Calculated properties

| crystal | space group | functional | remark | result |
|---|---|---|---|---|
| K2NaGaAs2 | #72 | r2SCAN+SOC | - | S (undoped, τ ∝ 1/DOS, 900 K) -773 μV/K |
| bismuth disulfide (BiS2) | #12 | HSE06+SOC | - | S (undoped, τ ∝ 1/DOS, 900 K) -734 μV/K |
| CaPt3O6 | #65 | HSE06+SOC | - | S (undoped, τ ∝ 1/DOS, 600 K) 599 μV/K; S (undoped, τ ∝ 1/DOS, 900 K) 532 μV/K |
| Ge2TeS2 | #9 | HSE06+SOC | - | S (undoped, τ ∝ 1/DOS, 900 K) 229 μV/K |
| Ag2CdSiTe4 | #121 | r2SCAN+SOC | The undoped crystal's own electrons and holes change the coefficient by 10 μV/K or more up to 10¹⁸ per cm³ at 600 K and up to 10¹⁹ at 900 K, and the second set's often at heavier doping and lower temperature too. Those values, of which some even have their sign reversed, hang on the gap, and on giving electrons and holes the same relaxation time. r2SCAN usually makes a gap too narrow. HSE06 gives these bands a gap of 0.90 eV | S (undoped, τ ∝ 1/DOS, 300 K) -821 μV/K; S (undoped, τ ∝ 1/DOS, 600 K) -426 μV/K; S (undoped, τ ∝ 1/DOS, 900 K) -284 μV/K |
| PbSn3Te4 | Cmmm | r2SCAN+SOC | The undoped crystal's own electrons and holes change the coefficient by 10 μV/K or more up to 10¹⁸ per cm³ at 300 K, up to 10¹⁹ at 600 K and up to 10²⁰ at 900 K, and the second set's often at heavier doping and lower temperature too. Those values hang on the gap, and on giving electrons and holes the same relaxation time. r2SCAN usually makes a gap too narrow. HSE06 gives these bands a gap of 0.05 eV | S (undoped, τ ∝ 1/DOS, 300 K) 76 μV/K; S (undoped, τ ∝ 1/DOS, 600 K) 62 μV/K; S (undoped, τ ∝ 1/DOS, 900 K) 48 μV/K |
| Ba2MgAsP | #36 | HSE06+SOC | - | S (undoped, τ ∝ 1/DOS, 900 K) -538 μV/K |
| LaCuS2 | #14 | r2SCAN+SOC | - | S (undoped, τ ∝ 1/DOS, 900 K) -9 μV/K |
| beta-Sr2GeN2 | - | HSE06+SOC | - | S (undoped, τ ∝ 1/DOS, 300 K) 53 μV/K; S (undoped, τ ∝ 1/DOS, 600 K) 37 μV/K; S (undoped, τ ∝ 1/DOS, 900 K) 23 μV/K |
| DyP | Fm-3m | DFT-HSE06 | - | S (undoped, τ ∝ 1/DOS, 300 K) -6 μV/K; S (undoped, τ ∝ 1/DOS, 600 K) -11 μV/K; S (undoped, τ ∝ 1/DOS, 900 K) -15 μV/K |
| montroydite (mercuric oxide) | - | r2SCAN+SOC | - | S (undoped, τ ∝ 1/DOS, 900 K) -693 μV/K |
| TmCuPb | #186 | r2SCAN+SOC | The undoped crystal's own electrons and holes change the coefficient by 10 μV/K or more up to 10²⁰ per cm³ at 300 K, up to 10²¹ at 600 K and up to 10²¹ at 900 K, and the second set's often at heavier doping and lower temperature too. Those values, of which some even have their sign reversed, hang on the overlap, and on giving electrons and holes the same relaxation time. r2SCAN can close a real gap. In the DFT code and without spin-orbit coupling, HSE06 gives these bands no gap | S (undoped, τ ∝ 1/DOS, 300 K) 2 μV/K; S (undoped, τ ∝ 1/DOS, 600 K) 6 μV/K; S (undoped, τ ∝ 1/DOS, 900 K) 9 μV/K |
| Pd3PtS4 | P42/m | r2SCAN+SOC | The undoped crystal's own electrons and holes change the coefficient by 10 μV/K or more up to 10¹⁹ per cm³ at 300 K, up to 10²⁰ at 600 K and up to 10²⁰ at 900 K, and the second set's often at heavier doping and lower temperature too. Those values, of which some even have their sign reversed, hang on the gap, and on giving electrons and holes the same relaxation time. r2SCAN usually makes a gap too narrow. HSE06 gives these bands a gap of 0.76 eV | S (undoped, τ ∝ 1/DOS, 300 K) -168 μV/K; S (undoped, τ ∝ 1/DOS, 600 K) -128 μV/K; S (undoped, τ ∝ 1/DOS, 900 K) -101 μV/K |
| B2AsP | I-42d | r2SCAN+SOC | - | S (undoped, τ ∝ 1/DOS, 900 K) 67 μV/K |
| Ba2Pd(PO4)2 | #12 | r2SCAN+SOC | The holes are so heavy that they may hop rather than move in bands, which the calculation assumes | S (undoped, τ ∝ 1/DOS, 900 K) -717 μV/K |
| SrGa2P2 | R-3m | HSE06+SOC | - | S (undoped, τ ∝ 1/DOS, 300 K) 898 μV/K; S (undoped, τ ∝ 1/DOS, 600 K) 457 μV/K; S (undoped, τ ∝ 1/DOS, 900 K) 310 μV/K |
| niobium arsenide (NbAs) | #109 | r2SCAN+SOC | The undoped crystal's own electrons and holes change the coefficient by 10 μV/K or more up to 10²⁰ per cm³ at 300 K, up to 10²⁰ at 600 K and up to 10²¹ at 900 K, and the second set's often at heavier doping and lower temperature too. Those values, of which some even have their sign reversed, hang on the overlap, and on giving electrons and holes the same relaxation time. r2SCAN can close a real gap. HSE06 gives these bands no gap | S (undoped, τ ∝ 1/DOS, 300 K) 21 μV/K; S (undoped, τ ∝ 1/DOS, 600 K) 20 μV/K; S (undoped, τ ∝ 1/DOS, 900 K) 19 μV/K |
| CuScS2 | #156 | HSE06+SOC | - | S (undoped, τ ∝ 1/DOS, 900 K) 307 μV/K |
| PbCl2-type thorium disulfide | #62 | r2SCAN+SOC | - | S (undoped, τ ∝ 1/DOS, 900 K) -296 μV/K |
| Mg2Sn2AsP3 | C2 | r2SCAN+SOC | - | S (undoped, τ ∝ 1/DOS, 900 K) -857 μV/K |
| In3GeO6 | #36 | HSE06+SOC | - | S (undoped, τ ∝ 1/DOS, 300 K) 3 μV/K; S (undoped, τ ∝ 1/DOS, 600 K) 7 μV/K; S (undoped, τ ∝ 1/DOS, 900 K) 12 μV/K |
| SnIrS | #14 | r2SCAN+SOC | The undoped crystal's own electrons and holes change the coefficient by 10 μV/K or more up to 10¹⁹ per cm³ at 600 K and up to 10¹⁹ at 900 K, and the second set's often at heavier doping and lower temperature too. Those values hang on the gap, and on giving electrons and holes the same relaxation time. r2SCAN usually makes a gap too narrow. HSE06 gives these bands a gap of 0.70 eV | S (undoped, τ ∝ 1/DOS, 300 K) 335 μV/K; S (undoped, τ ∝ 1/DOS, 600 K) 254 μV/K; S (undoped, τ ∝ 1/DOS, 900 K) 193 μV/K |
| HgSnS | #11 | r2SCAN+SOC | The undoped crystal's own electrons and holes change the coefficient by 10 μV/K or more up to 10²⁰ per cm³ at 300 K, up to 10²⁰ at 600 K and up to 10²⁰ at 900 K, and the second set's often at heavier doping and lower temperature too. Those values hang on the overlap, and on giving electrons and holes the same relaxation time. r2SCAN can close a real gap. HSE06 gives these bands no gap | S (undoped, τ ∝ 1/DOS, 300 K) 23 μV/K; S (undoped, τ ∝ 1/DOS, 600 K) 26 μV/K; S (undoped, τ ∝ 1/DOS, 900 K) 24 μV/K |
| Cu2MgSiTe4 | #121 | r2SCAN+SOC | The undoped crystal's own electrons and holes change the coefficient by 10 μV/K or more up to 10¹⁸ per cm³ at 900 K, and the second set's often at heavier doping and lower temperature too. Those values hang on the gap, and on giving electrons and holes the same relaxation time. r2SCAN usually makes a gap too narrow. HSE06 gives these bands a gap of 1.37 eV | S (undoped, τ ∝ 1/DOS, 600 K) -112 μV/K; S (undoped, τ ∝ 1/DOS, 900 K) -4 μV/K |
| Zr2Pd2AlBi | I-42d | r2SCAN+SOC | The undoped crystal's own electrons and holes change the coefficient by 10 μV/K or more up to 10¹⁹ per cm³ at 600 K and up to 10²⁰ at 900 K, and the second set's often at heavier doping and lower temperature too. Those values, of which some even have their sign reversed, hang on the gap, and on giving electrons and holes the same relaxation time. HSE06 gives these bands a gap of 0.68 eV | S (undoped, τ ∝ 1/DOS, 300 K) -903 μV/K; S (undoped, τ ∝ 1/DOS, 600 K) -464 μV/K; S (undoped, τ ∝ 1/DOS, 900 K) -330 μV/K |
| YAgSn2Se4 | #10 | HSE06+SOC | - | S (undoped, τ ∝ 1/DOS, 600 K) -410 μV/K; S (undoped, τ ∝ 1/DOS, 900 K) -137 μV/K |
| SrAl2Sb2 | #166 | r2SCAN+SOC | The undoped crystal's own electrons and holes change the coefficient by 10 μV/K or more up to 10¹⁸ per cm³ at 300 K, up to 10¹⁹ at 600 K and up to 10¹⁹ at 900 K, and the second set's often at heavier doping and lower temperature too. Those values, of which some even have their sign reversed, hang on the gap, and on giving electrons and holes the same relaxation time. r2SCAN usually makes a gap too narrow. HSE06 gives these bands a gap of 0.29 eV | S (undoped, τ ∝ 1/DOS, 300 K) 191 μV/K; S (undoped, τ ∝ 1/DOS, 600 K) 119 μV/K; S (undoped, τ ∝ 1/DOS, 900 K) 92 μV/K |
| In5As3S3 | #25 | HSE06+SOC | - | S (undoped, τ ∝ 1/DOS, 600 K) -778 μV/K; S (undoped, τ ∝ 1/DOS, 900 K) -518 μV/K |
| Ba3SiO | #74 | r2SCAN+SOC | The undoped crystal's own electrons and holes change the coefficient by 10 μV/K or more up to 10¹⁸ per cm³ at 300 K, up to 10¹⁹ at 600 K and up to 10²⁰ at 900 K, and the second set's often at heavier doping and lower temperature too. Those values hang on the gap, and on giving electrons and holes the same relaxation time. r2SCAN usually makes a gap too narrow. HSE06 gives these bands a gap of 0.34 eV | S (undoped, τ ∝ 1/DOS, 300 K) -1 μV/K; S (undoped, τ ∝ 1/DOS, 600 K) 12 μV/K; S (undoped, τ ∝ 1/DOS, 900 K) -14 μV/K |
| AgInF4 | #14 | r2SCAN+SOC | The undoped crystal's own electrons and holes change the coefficient by 10 μV/K or more up to 10¹⁸ per cm³ at 900 K, and the second set's often at heavier doping and lower temperature too. Those values hang on the gap, and on giving electrons and holes the same relaxation time. r2SCAN usually makes a gap too narrow. HSE06 gives these bands a gap of 2.61 eV; The holes are so heavy that they may hop rather than move in bands, which the calculation assumes | S (undoped, τ ∝ 1/DOS, 900 K) -644 μV/K |
| lanthanum copper oxyselenide (LaCuOSe) | #129 | r2SCAN+SOC | - | S (undoped, τ ∝ 1/DOS, 900 K) -756 μV/K |
| CaAgAs | #189 | r2SCAN+SOC | The undoped crystal's own electrons and holes change the coefficient by 10 μV/K or more up to 10¹⁸ per cm³ at 300 K, up to 10¹⁹ at 600 K and up to 10¹⁹ at 900 K, and the second set's often at heavier doping and lower temperature too. Those values hang on the gap, and on giving electrons and holes the same relaxation time. r2SCAN usually makes a gap too narrow. HSE06 gives these bands a gap of 0.07 eV | S (undoped, τ ∝ 1/DOS, 300 K) 23 μV/K; S (undoped, τ ∝ 1/DOS, 600 K) -2 μV/K; S (undoped, τ ∝ 1/DOS, 900 K) -11 μV/K |